DFT results

Within r2SCAN+rVV10, Y2SiSe (R-3m) is found to have a total magnetic moment per formula unit of 0.00 μB.
Within r2SCAN+D4, Ge4TeSe3 (P3m1) is found to have a total magnetic moment per formula unit of 0.00 μB.
Within DFT-r2SCAN, K2NbTe3O12 (R-3m) is found to have a total magnetic moment per formula unit of 0.00 μB.
Within DFT-HSE06, Co6PdPt3Ni4 (P1) (remark: another spin order may be lower) is found to have a total magnetic moment per formula unit of 17.33 μB.
Within DFT-r2SCAN, Ba3SiO5 (I4/mcm) is found to have a total magnetic moment per formula unit of 0.00 μB.
La2NiAlO6 (P4/mmm) was studied in DFT-PBEsol (remark: doubtful), where its total magnetic moment per formula unit equals 0.37 μB.
Nd3Cu4Si4 (Immm) was studied in DFT-r2SCAN (remark: 4f moments left out), where its total magnetic moment per formula unit equals 0.00 μB.
SiP2O7 (P63/m) was studied in DFT-PBE, where its total magnetic moment per formula unit equals 0.00 μB.
Within r2SCAN+rVV10, Cu3Ga2P4 (R3m) is found to have a total magnetic moment per formula unit of 0.00 μB.
SrNb (Pbcm) was studied in DFT-r2SCAN (remark: the magnetic order is undecided), where its total magnetic moment per formula unit equals 0.01 μB.
Within DFT-r2SCAN, YAlO3 (R-3c) is found to have a total magnetic moment per formula unit of 0.00 μB.
Within DFT-r2SCAN, Mg4Ag5Cd (P4/mmm) is found to have a total magnetic moment per formula unit of 0.00 μB.
Cs3NaPb4 (Cmcm) was studied in HSEsol, where its total magnetic moment per formula unit equals 0.00 μB.
Within DFT-r2SCAN, Yb3Ga2Si3O12 (Ia-3d) (remark: the magnetic order is undecided) is found to have a total magnetic moment per formula unit of 0.18 μB.
HfZrMoO6 (P1) was studied in revM11 (remark: another spin order may be lower), where its total magnetic moment per formula unit equals 2.00 μB.
VFe4Rh (F-43m) was studied in DFT-r2SCAN, where its total magnetic moment per formula unit equals 8.75 μB.
Ir3InB (Pm-3m) was studied in DFT-r2SCAN, where its total magnetic moment per formula unit equals 0.00 μB.
NdScTe2 (R-3m) was studied in DFT-r2SCAN (remark: 4f moments left out), where its total magnetic moment per formula unit equals 0.00 μB.
Within DFT-PBEsol, MnAl2 (I4/mmm) is found to have a total magnetic moment per formula unit of 0.00 μB.
Within DFT-r2SCAN, Zn2MnO3 (Pmc21) is found to have a total magnetic moment per formula unit of 0.00 μB.
CsMnRuCl6 (P312) was studied in r2SCAN+U+rVV10, where its total magnetic moment per formula unit equals 4.00 μB.
Within DFT-r2SCAN, TaCrGaC (P-3m1) is found to have a total magnetic moment per formula unit of 0.00 μB.
La4Fe5As8 (Amm2) was studied in DFT-PBE (remark: another spin order may be lower), where its total magnetic moment per formula unit equals 2.35 μB.
Ni3Al2Si (Cmmm) was studied in DFT-r2SCAN, where its total magnetic moment per formula unit equals 0.00 μB.
Within DFT-r2SCAN, Os4GeSi3 (R3) is found to have a total magnetic moment per formula unit of 0.00 μB.
Within DFT-r2SCAN, Fe3Co3Pt2 (Pmm2) (remark: another spin order may be lower) is found to have a total magnetic moment per formula unit of 14.66 μB.
Within r2SCAN+rVV10, RaHgSe2 (Amm2) is found to have a total magnetic moment per formula unit of 0.00 μB.
Mn3Sn2 (R-3m) was studied in DFT-PBEsol (remark: not the ground state), where its total magnetic moment per formula unit equals 3.97 μB.
Within vdW-DF3-opt2, BaZrSe3 (Pnma) is found to have a total magnetic moment per formula unit of 0.00 μB.
Mg3CdSe4 (Pmn21) was studied in r2SCAN+rVV10, where its total magnetic moment per formula unit equals 0.00 μB.
Within HISS, Cs2PuCl6 (P-3m1) is found to have a total magnetic moment per formula unit of 4.00 μB.
LaIrPbH2 (P63/mmc) was studied in DFT-r2SCAN, where its total magnetic moment per formula unit equals 0.00 μB.